Calculated properties

## CdBeS2 [Pmc21, No. 26]
DFT (r2SCAN) results
heat capacity Cv at 50 K: 20.0 J/(mol K)
heat capacity Cv at 100 K: 41.6 J/(mol K)
heat capacity Cv at 200 K: 71.2 J/(mol K)
heat capacity Cv at 298 K: 84.4 J/(mol K)
heat capacity Cv at 600 K: 95.2 J/(mol K)
heat capacity Cv at 1000 K: 98.0 J/(mol K)

## PtGeBi [P213, No. 198]
DFT (r2SCAN) results
E_hull: 86 meV per atom
energy of cohesion: 4.19 eV/atom
N(EF): 0.43 per eV per atom
bare electronic specific heat coefficient γ: 3.06 mJ/(mol K²)
ρ_calc: 12.07 g cm⁻³
formation energy E_f calculated with spin–orbit coupling (SOC): -0.209 eV/atom

## BaCaPt2Sn2 [P-3m1, No. 164]
DFT (r2SCAN) results
E_hull: 70 meV per atom
energy of cohesion: 4.58 eV/atom
N(EF): 0.70 per eV per atom
bare electronic specific heat coefficient γ: 9.84 mJ/(mol K²)
ρ_calc: 8.63 g cm⁻³
formation energy E_f calculated with spin–orbit coupling (SOC): -0.888 eV/atom

## Sc5Fe [C2/m, No. 12], (100) surface plane, film thickness 15.3 Å
PBEsol+DMFT results
linear specific heat coefficient γ: 22.572 mJ/(mol K²)

## Ta2Au [P42/mnm, No. 136]
DFT (r2SCAN) results
E_hull: 71 meV per atom
energy of cohesion: 6.52 eV/atom
N(EF): 0.79 per eV per atom
bare electronic specific heat coefficient γ: 5.58 mJ/(mol K²)
ρ_calc: 17.64 g cm⁻³
formation energy E_f calculated with spin–orbit coupling (SOC): -0.116 eV/atom

## Na2InAlS4 [I-4, No. 82]
r2SCAN, harmonic, at constant volume results
harmonic phonon specific heat Cph at 298 K using the r2SCAN functional: 179.2 J/(mol K)

## K3Mo2O7Br [P63/mmc, No. 194]
DFT (r2SCAN) results
heat capacity Cv at 50 K: 109 J/(mol K)
heat capacity Cv at 100 K: 177 J/(mol K)
heat capacity Cv at 200 K: 235 J/(mol K)
heat capacity Cv at 298 K: 263 J/(mol K)
heat capacity Cv at 600 K: 302 J/(mol K)
heat capacity Cv at 1000 K: 315 J/(mol K)

## Na2WTe4O12 [C2/c, No. 15]
DFT (r2SCAN) results
heat capacity Cv at 50 K: 80 J/(mol K)
heat capacity Cv at 100 K: 182 J/(mol K)
heat capacity Cv at 200 K: 308 J/(mol K)
heat capacity Cv at 298 K: 372 J/(mol K)
heat capacity Cv at 600 K: 441 J/(mol K)
heat capacity Cv at 1000 K: 462 J/(mol K)